Ta3Ru4Ge (Pmmm, no. 47) by r2SCAN → states at Fermi level with spin-orbit coupling 0.67 per eV per atom
V2CoIr5 (Pbam, no. 55) by r2SCAN → states at Fermi level with spin-orbit coupling 0.43 per eV per atom, cohesive energy with spin-orbit coupling 6.19 eV/atom
Mg3In4Bi (C2/m, no. 12) by r2SCAN → states at Fermi level with spin-orbit coupling 0.42 per eV per atom
Hf6CuAl2 (P-62m, no. 189) by r2SCAN → states at Fermi level with spin-orbit coupling 0.74 per eV per atom, cohesive energy with spin-orbit coupling 5.52 eV/atom
Hf2SeS2 (Immm, no. 71) by r2SCAN → states at Fermi level with spin-orbit coupling 0.39 per eV per atom
CeNpSe2S (Cmcm, no. 63) by r²SCAN+rVV10 → states at Fermi level with spin-orbit coupling 0.10 per eV per atom
ScZr2Au6 (C2/m) by r2SCAN → states at Fermi level with spin-orbit coupling 0.36 per eV per atom
Ba2Cu2SbO6 (C2/m) by r²SCAN+U → states at Fermi level with spin-orbit coupling 0.33 per eV per atom
Hf3Pt12Ga (P4/mmm) by r2SCAN → states at Fermi level with spin-orbit coupling 0.30 per eV per atom
Sr5Ge2Bi2 (Cmce, no. 64) by r²SCAN+rVV10 → states at Fermi level with spin-orbit coupling 0.24 per eV per atom
Ca2Au2Sn (C2/c, no. 15) by r2SCAN → states at Fermi level with spin-orbit coupling 0.30 per eV per atom
Sc2MgSnN (P4/mmm, no. 123) by r2SCAN → states at Fermi level with spin-orbit coupling 0.41 per eV per atom
Y2Rh2Ir3B4 (Fmmm, no. 69) by r2SCAN → states at Fermi level with spin-orbit coupling 0.31 per eV per atom, cohesive energy with spin-orbit coupling 6.53 eV/atom
HgTl2S (R3m, no. 160) by r²SCAN+rVV10 → states at Fermi level with spin-orbit coupling 0.11 per eV per atom
Ti4SnC2As (P-6m2, no. 187) by r2SCAN → states at Fermi level with spin-orbit coupling 0.29 per eV per atom
YHfIn6 (P4/mmm) by r2SCAN → states at Fermi level with spin-orbit coupling 0.31 per eV per atom